crystal; space group; system; method; result; expt.
triclinic Sc2Si4O11; P-1; at a pressure of 6 GPa; G0W0+BSE; "lowest direct exciton binding energy 1.468 eV; lowest bright exciton energy 6.335 eV; refractive index at 589 nm including excitonic effects 1.651"; -
monoclinic Sr2MgAg3; Cm; -; DFT (r2SCAN); single-crystal elastic constant C46 4.9 GPa; -
cubic Nb6VGa; Pm-3; -; DFT (r2SCAN); "V_zz(Nb) 14.1 ×10²¹ V/m²; EFG asymmetry (Nb) 0.59; size of the Nb NMR quadrupolar coupling C_Q 109 MHz; highest ν_NQR(Nb) 17.6 MHz; V_zz(V) 0.00 ×10²¹ V/m²; V_zz(Ga) 0.00 ×10²¹ V/m²"; -
Fr5ReO6; C2/m; -; DFT (r2SCAN); E_form -1.7 eV/atom; -
monoclinic Pt2Cu2AsPS4; Cm; -; hybrid DFT (HSE06); E_form -0.5 eV/atom; -
Ag8SF6; R-3; O substituting for F, 1 in 12; N12; calculated energy separation between the highest filled and lowest empty states 0.000 eV; -
monoclinic Fe2CrO5; C2/c; -; hybrid DFT (HSE06); "max abs(m) in Fe atomic spheres 3.92 Bohr magnetons; max abs(m) in Cr atomic spheres 1.70 Bohr magnetons; max abs(m) in O atomic spheres 0.10 Bohr magnetons"; -
PrP3O9·3H2O; P-6; -; DFT (r2SCAN); "shear modulus μ 22.8 GPa; Young's modulus E 58.4 GPa; Poisson's ratio ν 0.28; calculated density 3.03 g cm⁻³; hydrostatic bulk modulus 37.4 GPa; elastic anisotropy index Aᵁ 1.3"; density = 2.988 g/cm³ (calculated from measured unit cell, X-ray)
Ga2Ti7O6; C2/m; (20-1) surface, ending in O over Ti and O and, on the other side, ending in O over 2 Ti; DFT (r2SCAN); "mean surface excess energy per unit area 1.21 J/m^2; isotropic part of the mean tensile surface stress 1.8 N/m"; -
tetragonal Y2MgAu2; P4/mbm; -; DFT (r2SCAN); "real permittivity ε′ at 633 nm -5.9; imaginary relative permittivity (2nk) at 633 nm 9.1"; -
film of CaF2 (110) on Ge (110), lattice match 2; -; -; r²SCAN+rVV10; "work of interfacial separation 0.622 J/m^2; shortest interatomic distance across the interface 2.04 Å; dipole potential step across the interface -2.52 eV"; -
hexagonal ScZr3; P63/mmc; -; DFT (r2SCAN); "absorptive part of the interband relative permittivity at 3 eV 16; absorptive part of the interband relative permittivity at 5 eV 7.3"; -